DFT results

Task: estimate the r²SCAN result for BaC4O12Zn3 (R32).
Answer: mean Bader charge on barium atoms 1.66 e, mean Bader charge on zinc atoms 1.48 e, mean Bader charge on carbon atoms 2.36 e and mean Bader charge on oxygen atoms -1.29 e

Task: estimate the r²SCAN result for Ca2N2Pt (I4/mmm) (at a temperature of 600 K).
Answer: a-axis phonon thermal conductivity κph 4.1 W/(m·K), b-axis lattice thermal conductivity 4.1 W/(m·K) and κL,c 5.5 W/(m·K)

Task: estimate the r2SCAN+rVV10 with HSE06 band edges result for S incorporated on the Cl sublattice in CdCON2H4Cl2 (P-1) (2i, frac. coords. 0.19 0.69 0.99, atomic μ fixed by the host's decomposition phases).
Answer: defect formation energy at the valence band maximum (q = +1) 1.28 eV, defect formation energy at the valence band maximum (q = 0) 1.81 eV and defect formation energy at the valence band maximum (q = -1) 3.46 eV

Task: estimate the r2SCAN + spin-orbit coupling result for p-type transport in CuLa3Se7Si (P63).
Answer: Seebeck coefficient at 300 K and a carrier concentration of 1e+18 cm⁻³ 524 μV/K, Seebeck coefficient at 300 K and a carrier concentration of 1e+19 cm⁻³ 330 μV/K, Seebeck coefficient at 300 K and a carrier concentration of 1e+20 cm⁻³ 166 μV/K and Seebeck coefficient at 300 K and a carrier concentration of 1e+21 cm⁻³ 47 μV/K

Task: estimate the HSE result for Cr2AlN (P63/mmc).
Answer: density of states within about 0.2 eV of the Fermi energy 0.336 states/eV per atom, spin polarization P close to the Fermi level -1.95 % and largest atomic spin magnetic moment 2.722 Bohr magnetons

Q: What does r2SCAN+rVV10 give for Ba4Cu2RhZn (P-6m2)?
A: The lowest plasmon energy is 6.43 eV, the Q_LSP (−ε′/ε″) at 633 nm is 0.48, the solar absorptivity of the opaque material is 45 % and the visible light transmittance of a 10 nm film is 44 %.

Task: estimate the PBE0 result for Ca3Bi2 (tricalcium dibismuthide) (P-3m1).
Answer: theoretical band gap 1.38 eV

Q: What does r²SCAN give for BaCaFeO6Sr (P42/mmc)?
A: The average volume per atom is 13.5 Å^3/atom.